Y3Ru4Ga4 (space group I-43m) was studied in r2SCAN, where its Y-site Vzz equals -13.4 ×10²¹ V/m², its ηQ(Y) equals 0.00, its Ru-site Vzz equals -4.37 ×10²¹ V/m², its ηQ(Ru) equals 0.00, its Ru quadrupolar coupling constant CQ (absolute value) equals 48.6 MHz and its frequency of the uppermost Ru NQR line equals 14.6 MHz.
Within DD-r2SCANH, Rb2Cs2ThO4 (space group C2/m) is found to have a theoretical lowest direct bandgap of 4.368 eV.
Within r2SCAN, CuInZrSe3 (space group Cmcm) is found to have a mean longitudinal optical phonon energy of 19 meV.
BiCuS2 (space group Pnma) was studied in strained cells' levels (r2SCAN, without spin-orbit coupling), where its conduction-band deformation potential equals 1.9 eV.
Within r2SCAN, dolomite-type SrSn(BO3)2 (at T = 300 K) is found to have a wavenumber below which modes carry 50% of the heat in a polycrystal with 100 nm grains of 84 cm-1 and a wavenumber below which modes carry 90% of the heat in a polycrystal with 100 nm grains of 189 cm-1.
Within r2SCAN, TiPd6Au5 (space group Cmmm) is found to have a density of states at the Fermi level with spin-orbit coupling of 0.40 per eV per atom.
CdZn3Se3Te (space group P3m1) (uniaxial [11-20] strain of +1.5%) was studied in r2SCAN, where its volume equals 26 Å^3/atom.
CaPO3F·2H2O (space group P-1) was studied in r2SCAN+rVV10, where its in-plane electron mass equals 0.53 m0, its conduction-band density-of-states effective mass equals 0.53 m0, its Nc at 300 K equals 9.7e+18 per cm³, its splitting between the lowest and second-lowest conduction bands equals 2.01 eV, its hole effective mass mh* equals 8.2 m0 and its in-plane hole effective mass m*h,∥ equals 6.4 m0.
Within r2SCAN shifted to the HSE06 gap, Ag2Cr3TaS8 (space group P1) is found to have a theoretical offset of the absorption onset above the band gap of 0.31 eV, an energy at which direct absorption first reaches 10 per micrometre of 2.17 eV, a direct absorption coefficient at 589 nm of 7.3 per μm and a maximum theoretical PV efficiency for a 0.5-micrometer-thick absorber (direct absorption only) of 22.9 %.
In3GaNAs3 (space group Amm2) was studied in HSE06, where its volume equals 24 Å^3/atom.
Within HSE06, GaAl2Sb3 (space group I-4m2) is found to have a theoretical band-gap energy of 1.4 eV.
SrCaRu2Ge2 (space group P4mm) was studied in r2SCAN, where its mean imaginary part of the interband dielectric function from 800 to 2500 nm equals 23.